Computed values

In experiments on ScP (Fm-3m), the density is 3.28 g/cm³ (X-ray) and the cohesive energy is 1062 kJ/mol (heats of formation). At the GGA-PBE level, rock-salt ScP [Fm-3m] shows a mass per unit volume of 3.36 g cm⁻³, an energy relative to competing phases of -407 meV atom⁻¹, a crystal binding energy relative to isolated atoms of 5.32 eV atom⁻¹ and a Fermi-level density of states of 0.13 per eV per atom.
According to r²SCAN, Bi<sub>2</sub>Pb<sub>5</sub>Hg [No. 139] has a mass per unit volume of 11.18 g cm⁻³, an energy relative to competing phases of 35 meV atom⁻¹, a crystal binding energy relative to isolated atoms of 2.35 eV atom⁻¹ and a Fermi-level density of states of 0.49 per eV per atom.
According to r²SCAN, SnTi<sub>2</sub>Zr [No. 131] (no spin) has a mass per unit volume of 6.53 g cm⁻³, a crystal binding energy relative to isolated atoms of 4.87 eV atom⁻¹ and a Fermi-level density of states of 1.612 per eV per atom.
At the GGA-PBE level, MnLi<sub>2</sub>SiO<sub>4</sub> [No. 36] shows a mass per unit volume of 3.08 g cm⁻³, an energy relative to competing phases of 16 meV atom⁻¹ and a crystal binding energy relative to isolated atoms of 5.26 eV atom⁻¹.
At the r²SCAN level, TcSc<sub>2</sub>Si [No. 225] shows a mass per unit volume of 5.30 g cm⁻³, an energy relative to competing phases of 152 meV atom⁻¹, a crystal binding energy relative to isolated atoms of 5.24 eV atom⁻¹ and a Fermi-level density of states of 0.48 per eV per atom.
At the r2SCAN+rVV10 level, Y<sub>2</sub>Te<sub>3</sub> [No. 11] shows a mass per unit volume of 5.38 g cm⁻³ and a crystal binding energy relative to isolated atoms of 4.86 eV atom⁻¹.
At the r²SCAN level, OsCrLaKO<sub>6</sub> [No. 216] shows a mass per unit volume of 7.27 g cm⁻³, an energy relative to competing phases of 48 meV atom⁻¹ and a crystal binding energy relative to isolated atoms of 5.63 eV atom⁻¹.
In experiments on BF3 (phase not stated), the density is 1.87 g/cm³ (143 K, solid, relative density). At the r2SCAN+D4 level, BF<sub>3</sub> [No. 152] shows a mass per unit volume of 2.20 g cm⁻³.
According to r2SCAN+rVV10, Ca2Fe(CN)6 [P-31m] has a mass per unit volume of 2.10 g cm⁻³, an energy relative to competing phases of 158 meV atom⁻¹ and a crystal binding energy relative to isolated atoms of 6.06 eV atom⁻¹.
According to r2SCAN+rVV10, Zr<sub>3</sub>O<sub>5</sub>Te [No. 59] has a mass per unit volume of 6.38 g cm⁻³, an energy relative to competing phases of 37 meV atom⁻¹ and a crystal binding energy relative to isolated atoms of 7.16 eV atom⁻¹.
At the r²SCAN level, TiZnNa<sub>2</sub>O<sub>4</sub> [No. 1] shows a mass per unit volume of 3.35 g cm⁻³, an energy relative to competing phases of 22 meV atom⁻¹ and a crystal binding energy relative to isolated atoms of 4.84 eV atom⁻¹.
According to GGA-PBEsol, ordered K<sub>0.75</sub>Na<sub>0.25</sub>H [No. 221] has a mass per unit volume of 1.484 g cm⁻³, a ⟨d<sub>NN</sub>⟩ of 2.723 Å, a lattice constant a of 5.446 Å, an average distance from Na to its 6 nearest neighbors of 2.723 Å and an average distance from K to its 6 nearest neighbors of 2.723 Å.